First-principles data

compound, symmetry, system, method, result
ordered Sc0.5In0.5N, "I41/amd, No. 141", pressurized to 10 GPa, PET-MAD-S 1.6 (machine-learned potential), atomic volume 11 Å^3/atom
potassium tritelluride, "Pnma, No. 62", "H interstitial (H_i), growth conditions giving the lowest defect formation energy", r2SCAN+rVV10 with HSE06 band edges, E_form at the VBM (q = +1) 1.07 eV; E_form at the VBM (q = -1) 2.43 eV
C4H7N3O2S, "P2/c, No. 13", -, r2SCAN+rVV10 shifted to the HSE06 gap, long-wavelength limit of the optical refractive index n_∞ 1.85; ion-clamped dielectric constant 3.41; refractive index n (λ = 589 nm) 1.90; long-wavelength birefringence 0.294; birefringence Δn at 589 nm 0.331; Abbe value 19
Mo2 Ni6 Ru3 W1, "C2/m, No. 12", -, vdW-DF2, D(E) averaged from about 0.4 eV below to about 0.4 eV above E_F 1.025 states/eV per atom
Co1 La2 Ru1, "P21/m, No. 11", -, DFT-r2SCAN, N_5d(E_F) of La in states/(eV·La atom) 0.55; N_4f(E_F) of La in states/(eV·La atom) 0.050; N_3d(E_F) of Co in states/(eV·Co atom) 0.59; N_4d(E_F) of Ru in states/(eV·Ru atom) 0.42
Ag2SiF8, C2/m, -, DFT-r2SCAN, EFG V_zz (Ag) 19.7 ×10²¹ V/m²; EFG asymmetry (Ag) 0.49; EFG V_zz (Si) 2.06 ×10²¹ V/m²; EFG asymmetry (Si) 0.00
ordered Ga0.8Al0.2N, "I-4m2, No. 119", -, GFN1-xTB (tight binding), lowest q = 0 optical phonon frequency ν_opt (minus sign if imaginary) 86.09 cm^-1
Al8 La1 Pd4, "I4/mmm, No. 139", -, DFT-r2SCAN, plasma energy 4.48 eV; root-mean-square Fermi velocity 6.37 ×10⁵ m/s; ρ·λ 17.6 ×10⁻¹⁶ Ω m²; plasma frequency along the direction where it is lowest 4.13 eV; largest principal plasma frequency 4.64 eV; ρλ along the most favorable axis 17.0 ×10⁻¹⁶ Ω m²